Computed values

When L12 TaRh3 is calculated with BEEF-vdW, the cell volume V is 59.60 Å³ and the number of atoms in the cell is 4.
When In3AlN2As2 (space group Cm) is calculated with r²SCAN, the volume of the unit cell is 314.0 Å³ and the number of formula units Z is 2.
We ran GFN1-xTB (tight binding) on In4N3Sb (space group R3m) (remark: doubtful: this method may have relaxed the cell to another structure than the given one) and found that its unit-cell volume (hexagonal axes) is 444.3 Å³ and its number of formula units Z is 3.
When Rb6K3Rh2O9 (rubidium potassium rhodium oxide) (space group No. 1) is calculated with r²SCAN, the cell volume V is 407.4 Å³ and the number of atoms in the cell is 20.